Calculated properties

ZrTa5C6 (space group P-3m1) by PET-OMAD-S (machine-learned potential) -> conventional cell volume 134.3 Å³, number of formula units Z 1
calcium magnesium bismuth bromide (CaMgBiBr) (space group R3̄m) by PBEsol+D3 (remark: doubtful: it relaxed to a cell whose proportions differ from the given one's by over 8%) -> conventional cell volume (hexagonal axes) 697.8 Å³, number of atoms in the cell 24
lanthanum palladium platinum germanide (LaPdPtGe₂) (space group I4̄m2) by r2SCAN+SOC -> conventional cell volume (10 atoms) 195.2 Å³
PdAl (space group P213) by r²SCAN -> conventional cell volume 115.1 Å³, number of atoms in the cell 8
Hf3NiRhAuAl3 (space group P-6) by r²SCAN -> conventional cell volume (Z = 1) 151.5 Å³
La-In-Sn compound La₆InSn₂ (space group P6̄2m) by GGA-PBEsol -> conventional cell volume (Z = 1) 287.9 Å³, volume per atom 31.98 Å³
indium nitride (InN) (space group Cmc2₁) by GGA-PBEsol -> conventional cell volume (8 atoms) 124.0 Å³
yttrium gallium titanium nitride (Y₂Ga₂Ti₂N) (space group I4/mmm) by GGA-PBEsol -> conventional cell volume 297.8 Å³, number of formula units Z 2
chromium molybdenum oxide (CrMoO₃) (space group R3̄) by r2SCAN+U -> conventional cell volume (hexagonal axes, Z = 6) 324.3 Å³
Sr-Co-Al compound SrCo₂Al₉ (space group P6/mmm) by r²SCAN -> conventional cell volume 207.5 Å³, number of atoms in the cell 12
Ba-Au-Al-Tl compound Ba₂Au₆AlTl₅ (space group Pm) by PET-MAD-S 1.6 (machine-learned potential) -> conventional cell volume (Z = 1) 359.2 Å³
ZnSiO₃ (space group R3m) by rigid-ion Morse (force field) -> conventional cell volume (hexagonal axes, 15 atoms) 140.7 Å³
Al3InSi2O10 (space group Pnn2) by GGA-PBEsol -> conventional cell volume 371.9 Å³, number of formula units Z 2, volume per atom 11.62 Å³
3C-AlN by GGA-PBE -> conventional cell volume 85.19 Å³, number of formula units Z 4
Mg2Pd2Ag9Au3 (space group Amm2) by EAM (force field) -> conventional cell volume (32 atoms) 547.3 Å³
magnesium hafnium indium nitride (MgHf₄InN₂) (space group P6̄m2) by r2SCAN+SOC -> conventional cell volume (8 atoms) 135.6 Å³
Ru-Cu compound Ru₂Cu (space group P6₃/mmc) by r2SCAN-L -> conventional cell volume 80.78 Å³, number of atoms in the cell 6
magnesium lutetium oxide (MgLu₃O) (space group Pm3̄m) by r²SCAN -> conventional cell volume 103.0 Å³, number of atoms in the cell 5
Ca-Mg-Ni compound CaMgNi₄ (space group F4̄3m) by revTPSS -> conventional cell volume (Z = 4) 329.8 Å³, volume per atom 13.74 Å³
AuCu3-type LuPd₃ by GGA-PBEsol -> conventional cell volume (Z = 1) 64.98 Å³, volume per atom 16.24 Å³
vanadium gallium oxide (VGaO₃) (space group Cmcm) by r²SCAN (remark: not the ground state) -> conventional cell volume 201.9 Å³, number of atoms in the cell 20, volume per atom 10.10 Å³
Cu₂HgGeSe₂Te₂ (space group Amm2) by GAM -> conventional cell volume 919.8 Å³, number of atoms in the cell 32
Ag-Ni-Sn compound AgNi₂Sn (space group Pmm2) by r²SCAN -> conventional cell volume (8 atoms) 116.3 Å³
SrAuP (space group Cmcm) by r²SCAN -> conventional cell volume 277.6 Å³, number of formula units Z 4, volume per atom 23.13 Å³
thallium indium zirconium telluride (Tl₂In₂ZrTe₄) (space group P1̄) by r²SCAN -> conventional cell volume (9 atoms) 303.6 Å³
Cs₂PbCl₃F (space group Immm) by r2SCAN+rVV10 -> conventional cell volume 474.6 Å³, number of formula units Z 2
SrNS4 (space group P-1) by GGA-PBEsol -> conventional cell volume (Z = 2) 243.2 Å³
LaCu2 (space group P6/mmm) by r2SCAN+D4 -> conventional cell volume (3 atoms) 61.01 Å³, volume per atom 20.34 Å³
ZnAl2SiO6 (space group Aem2) by r²SCAN -> conventional cell volume (Z = 8) 752.8 Å³
Ba₂MgS₂Cl₂ (space group I4/mmm) by r2SCAN+rVV10+SOC -> conventional cell volume (14 atoms) 383.8 Å³
Cu₂HgSiSTe₂Se (space group Cm) by SOGGA -> conventional cell volume (16 atoms) 375.6 Å³
MgAl₂GeO₆ (space group R3) by r²SCAN -> conventional cell volume (hexagonal axes, Z = 3) 270.9 Å³, volume per atom 9.031 Å³